DFT results

Task: estimate the r2SCAN+rVV10 result for non-crystalline Sn0.68Zn0.32O1.68 (remark: a learned potential made the glass; this method failed its lab check; its conductivities tend to be low).
Answer: vibrational thermal conductivity at 100 K in the Allen–Feldman model 0.433 W m-1 K-1, vibrational thermal conductivity at 150 K in the Allen–Feldman model 0.575 W m-1 K-1, vibrational thermal conductivity at 200 K in the Allen–Feldman model 0.673 W m-1 K-1, vibrational thermal conductivity at 250 K in the Allen–Feldman model 0.742 W m-1 K-1, vibrational thermal conductivity at 400 K in the Allen–Feldman model 0.849 W m-1 K-1 and vibrational thermal conductivity at 500 K in the Allen–Feldman model 0.882 W m-1 K-1

Task: estimate the r2SCAN+rVV10 result for non-crystalline Ta0.94Hf0.06O2.47 (remark: a learned potential made the glass; this method failed its lab check; its conductivities tend to be low).
Answer: vibrational thermal conductivity at 100 K in the Allen–Feldman model 0.346 W m-1 K-1, vibrational thermal conductivity at 150 K in the Allen–Feldman model 0.463 W m-1 K-1, vibrational thermal conductivity at 200 K in the Allen–Feldman model 0.548 W m-1 K-1, vibrational thermal conductivity at 250 K in the Allen–Feldman model 0.611 W m-1 K-1, vibrational thermal conductivity at 400 K in the Allen–Feldman model 0.720 W m-1 K-1 and vibrational thermal conductivity at 500 K in the Allen–Feldman model 0.756 W m-1 K-1

Task: estimate the r2SCAN+rVV10 result for non-crystalline SiAlZrOxNy (Si:Al:Zr = 69:20:11, O:N = 69:31) (remark: a learned potential made the glass; this method failed its lab check; its conductivities tend to be low).
Answer: vibrational thermal conductivity at 600 K in the Allen–Feldman model 1.25 W m-1 K-1

Q: What does r2SCAN+rVV10 give for non-crystalline Zr0.49Si0.35Hf0.16O2 (remark: a learned potential made the glass; this method failed its lab check; its conductivities tend to be low)?
A: The vibrational thermal conductivity at 100 K in the Allen–Feldman model is 0.390 W m-1 K-1, the vibrational thermal conductivity at 150 K in the Allen–Feldman model is 0.545 W m-1 K-1, the vibrational thermal conductivity at 200 K in the Allen–Feldman model is 0.657 W m-1 K-1, the vibrational thermal conductivity at 250 K in the Allen–Feldman model is 0.737 W m-1 K-1, the vibrational thermal conductivity at 400 K in the Allen–Feldman model is 0.874 W m-1 K-1 and the vibrational thermal conductivity at 500 K in the Allen–Feldman model is 0.919 W m-1 K-1.

Q: What does r2SCAN+rVV10 give for amorphous Ge40Sb26Se20Te14 (remark: a learned potential made the glass; this method failed its lab check; its conductivities tend to be low)?
A: The vibrational thermal conductivity at 600 K in the Allen–Feldman model is 0.172 W m-1 K-1.

Task: estimate the r2SCAN+rVV10 result for non-crystalline Hf0.48Y0.2Al0.17La0.15O1.74 (remark: a learned potential made the glass; this method failed its lab check; its conductivities tend to be low).
Answer: vibrational thermal conductivity at 100 K in the Allen–Feldman model 0.403 W m-1 K-1, vibrational thermal conductivity at 150 K in the Allen–Feldman model 0.558 W m-1 K-1, vibrational thermal conductivity at 200 K in the Allen–Feldman model 0.673 W m-1 K-1, vibrational thermal conductivity at 250 K in the Allen–Feldman model 0.756 W m-1 K-1, vibrational thermal conductivity at 400 K in the Allen–Feldman model 0.887 W m-1 K-1 and vibrational thermal conductivity at 500 K in the Allen–Feldman model 0.927 W m-1 K-1

Q: What does r2SCAN+rVV10 give for a-(ZnO)$_{0.444}$(SnO$_2$)$_{0.386}$(In$_2$O$_3$)$_{0.17}$ (remark: a learned potential made the glass; this method failed its lab check; its conductivities tend to be low)?
A: The vibrational thermal conductivity at 100 K in the Allen–Feldman model is 0.453 W m-1 K-1, the vibrational thermal conductivity at 150 K in the Allen–Feldman model is 0.593 W m-1 K-1, the vibrational thermal conductivity at 200 K in the Allen–Feldman model is 0.690 W m-1 K-1, the vibrational thermal conductivity at 250 K in the Allen–Feldman model is 0.757 W m-1 K-1, the vibrational thermal conductivity at 400 K in the Allen–Feldman model is 0.858 W m-1 K-1 and the vibrational thermal conductivity at 500 K in the Allen–Feldman model is 0.887 W m-1 K-1.

Task: estimate the r2SCAN+rVV10 result for non-crystalline SiAlOxNy (Si:Al = 70:30, O:N = 85:15) (remark: a learned potential made the glass; this method failed its lab check; its conductivities tend to be low).
Answer: vibrational thermal conductivity at 100 K in the Allen–Feldman model 0.457 W m-1 K-1, vibrational thermal conductivity at 150 K in the Allen–Feldman model 0.675 W m-1 K-1, vibrational thermal conductivity at 200 K in the Allen–Feldman model 0.834 W m-1 K-1, vibrational thermal conductivity at 250 K in the Allen–Feldman model 0.951 W m-1 K-1, vibrational thermal conductivity at 400 K in the Allen–Feldman model 1.16 W m-1 K-1 and vibrational thermal conductivity at 500 K in the Allen–Feldman model 1.23 W m-1 K-1

Task: estimate the r2SCAN+rVV10 result for amorphous As50Sn15Sb5Te30 (remark: a learned potential made the glass; this method failed its lab check; its conductivities tend to be low).
Answer: vibrational thermal conductivity at 100 K in the Allen–Feldman model 0.153 W m-1 K-1, vibrational thermal conductivity at 150 K in the Allen–Feldman model 0.160 W m-1 K-1, vibrational thermal conductivity at 200 K in the Allen–Feldman model 0.163 W m-1 K-1, vibrational thermal conductivity at 250 K in the Allen–Feldman model 0.164 W m-1 K-1, vibrational thermal conductivity at 400 K in the Allen–Feldman model 0.165 W m-1 K-1 and vibrational thermal conductivity at 500 K in the Allen–Feldman model 0.166 W m-1 K-1

Q: What does r2SCAN+rVV10 give for non-crystalline Zn0.78In0.22O1.11 (remark: a learned potential made the glass; this method failed its lab check; its conductivities tend to be low)?
A: The vibrational thermal conductivity at 100 K in the Allen–Feldman model is 0.459 W m-1 K-1, the vibrational thermal conductivity at 150 K in the Allen–Feldman model is 0.583 W m-1 K-1, the vibrational thermal conductivity at 200 K in the Allen–Feldman model is 0.665 W m-1 K-1, the vibrational thermal conductivity at 250 K in the Allen–Feldman model is 0.719 W m-1 K-1, the vibrational thermal conductivity at 400 K in the Allen–Feldman model is 0.799 W m-1 K-1 and the vibrational thermal conductivity at 500 K in the Allen–Feldman model is 0.821 W m-1 K-1.

Task: estimate the r2SCAN+rVV10 result for non-crystalline Hf0.4La0.25Ta0.23Sr0.12O1.87 (remark: a learned potential made the glass; this method failed its lab check; its conductivities tend to be low).
Answer: vibrational thermal conductivity at 100 K in the Allen–Feldman model 0.377 W m-1 K-1, vibrational thermal conductivity at 150 K in the Allen–Feldman model 0.502 W m-1 K-1, vibrational thermal conductivity at 200 K in the Allen–Feldman model 0.593 W m-1 K-1, vibrational thermal conductivity at 250 K in the Allen–Feldman model 0.658 W m-1 K-1, vibrational thermal conductivity at 400 K in the Allen–Feldman model 0.762 W m-1 K-1 and vibrational thermal conductivity at 500 K in the Allen–Feldman model 0.794 W m-1 K-1

Task: estimate the r2SCAN+rVV10 result for non-crystalline Ta0.54Si0.18Hf0.17Al0.11O2.215 (remark: a learned potential made the glass; this method failed its lab check; its conductivities tend to be low).
Answer: vibrational thermal conductivity at 600 K in the Allen–Feldman model 0.769 W m-1 K-1

Q: What does r2SCAN+rVV10 give for amorphous Al53Mg47 oxynitride with 7% N (remark: a learned potential made the glass; this method failed its lab check; its conductivities tend to be low)?
A: The vibrational thermal conductivity at 600 K in the Allen–Feldman model is 1.78 W m-1 K-1.

Q: What does r2SCAN+rVV10 give for non-crystalline As0.2Sb0.38Te0.42 (remark: a learned potential made the glass; this method failed its lab check; its conductivities tend to be low)?
A: The vibrational thermal conductivity at 600 K in the Allen–Feldman model is 0.154 W m-1 K-1.

Q: What does r2SCAN+rVV10 give for non-crystalline Hf0.71Al0.22Ti0.07O1.89 (remark: a learned potential made the glass; this method failed its lab check; its conductivities tend to be low)?
A: The vibrational thermal conductivity at 100 K in the Allen–Feldman model is 0.391 W m-1 K-1, the vibrational thermal conductivity at 150 K in the Allen–Feldman model is 0.554 W m-1 K-1, the vibrational thermal conductivity at 200 K in the Allen–Feldman model is 0.683 W m-1 K-1, the vibrational thermal conductivity at 250 K in the Allen–Feldman model is 0.780 W m-1 K-1, the vibrational thermal conductivity at 400 K in the Allen–Feldman model is 0.943 W m-1 K-1 and the vibrational thermal conductivity at 500 K in the Allen–Feldman model is 0.996 W m-1 K-1.

Task: estimate the r2SCAN+rVV10 result for non-crystalline Sb0.39Te0.61 (remark: a learned potential made the glass; this method failed its lab check; its conductivities tend to be low).
Answer: vibrational thermal conductivity at 600 K in the Allen–Feldman model 0.163 W m-1 K-1